DFT results

Compound, System, Functional, "Defect's deepest level, from the nearer band edge [eV]", "Defect's donor level, below the conduction-band bottom [eV]", "Defect's acceptor level, above the valence-band top [eV]", Formation energy of interstitial H⁺ at the valence-band top [eV]
galena (lead sulfide), H in an interstitial position (H_{i}), "r2SCAN+rVV10, against HSE06's band edges", 0.12, 0.12, 0.69, 1.17